DFT results

r²SCAN+rVV10 gives YInTe$_{2}$ [R$\bar{3}$m] an interband absorption edge of 1.65 eV, a solar absorptivity of the opaque material of 64 %, a visible light transmittance of a 10 nm film of 43 %, a hyperbolic spectral bandwidth Δ(ħω) of 0.00 eV and an absorptive part ε$_{2}$ of the interband dielectric function averaged from 800 to 2500 nm of 0.06. r²SCAN+rVV10 gives ZrP2Se [Pm] an interband absorption edge of 0.98 eV, a solar absorptivity of the opaque material of 57 %, a visible light transmittance of a 10 nm film of 29 %, a hyperbolic spectral bandwidth Δ(ħω) of 0.00 eV and an absorptive part ε$_{2}$ of the interband dielectric function averaged from 800 to 2500 nm of 8.6. r²SCAN+rVV10 gives Cs2LiTlBi2 [Ibam] an interband absorption edge of 0.53 eV, a solar absorptivity of the opaque material of 63 %, a visible light transmittance of a 10 nm film of 45 %, a hyperbolic spectral bandwidth Δ(ħω) of 0.00 eV and an absorptive part ε$_{2}$ of the interband dielectric function averaged from 800 to 2500 nm of 7.8.